{"compound": "HfZrO4", "space_group": "Pc", "system": "Sr on Hf's site next to Sr on Hf's site, an ordered alloy", "method": "HSE06", "metastable (2-/1-) defect level above the top of the valence band [eV]": 1.07, "metastable (2-/1-) defect level below the bottom of the conduction band [eV]": 4.51, "metastable (3-/2-) defect level above the top of the valence band [eV]": 1.83, "metastable (3-/2-) defect level below the bottom of the conduction band [eV]": 3.75}
{"compound": "Bi2Se2S", "space_group": "#62", "system": "Sn_{Bi}, 4c position, (x, y, z) = (0.01, 0.25, 0.17)", "method": "HSE06", "remark": "further charges may be stable", "(1-/1+) defect level above the top of the valence band [eV]": 0.67, "(1-/1+) defect level below the bottom of the conduction band [eV]": 0.87}
{"compound": "Sr3PN", "space_group": "#221", "method": "HSE06", "clamped-ion dielectric permittivity ε(∞)": 6.99, "index of refraction": 2.64, "n_max − n_min": 0.000, "optical reflectivity at photon energies below Eg": 0.204, "αe [Å³ per formula unit]": 20.2}
{"compound": "CsKS", "space_group": "#216", "method": "r2SCAN", "lowest zone-centre optic mode frequency (negative when imaginary) [1/cm]": 88.02}
{"compound": "cubic perovskite BaNbO3", "space_group": "#221", "method": "PBEsol+DMFT", "max. long-lived d moment (PM state) [Bohr magnetons]": 0.183, "largest instantaneous d-shell magnetic moment [Bohr magnetons]": 1.487, "ratio of the quasiparticle effective mass to the band mass": 1.236}
{"compound": "Mg3NbO4", "space_group": "#217", "method": "r2SCAN", "E_form [eV per atom]": -2.64}
{"compound": "Ni2Cu4Al9", "space_group": "#164", "system": "Al_{Cu}^{0} (next to 8 Al and 3 Cu), 45-atom supercell, referenced to the pure elements", "method": "PBEsol", "formation energy [eV]": 2.04}
{"compound": "V3W3Al2", "space_group": "#155", "method": "r2SCAN", "B0 [GPa]": 217}
{"compound": "ordered Hf0.5Ti1.5Cu", "space_group": "#99", "method": "r2SCAN", "avg. Bader vol. (Hf) [Å^3]": 19.4, "avg. Bader vol. (Cu) [Å^3]": 18.3}
{"compound": "Pd5PtSn4", "space_group": "#71", "method": "r2SCAN", "avg. Bader vol. (Pd) [Å^3]": 18.6, "avg. Bader vol. (Pt) [Å^3]": 21.3, "avg. Bader vol. (Sn) [Å^3]": 17.5}
{"compound": "Te2O3F2", "space_group": "#2", "system": "at 300 kelvin", "method": "r2SCAN+rVV10", "lattice thermal conductivity along the a axis [W/m-K]": 2.8, "κph ∥ b [W/m-K]": 3.3, "κ_lat (c axis) [W/m-K]": 2.8}
{"compound": "Ag2HgSiSe4", "space_group": "#121", "method": "HSE06+SOC", "S_undoped(600 K) [μV K⁻¹]": -557, "S_undoped(900 K) [μV K⁻¹]": -370}